First-principles data

compound, space group, functional, result
MnB₄, "Pnnm, No. 58", "r2SCAN, harmonic, at constant volume", lattice specific heat at 298 K in the harmonic approximation (r2SCAN) 69.0 J/(mol K)
Al₂Ba₃Si₄, "C2/m, No. 12", r²SCAN, energy above the convex hull 13 meV per atom; cohesion energy 4.00 eV atom⁻¹; DOS at EF 0.40 per eV per atom; unenhanced Sommerfeld coefficient γ 8.46 mJ/(mol K²); ρ_calc 3.98 g/cm^3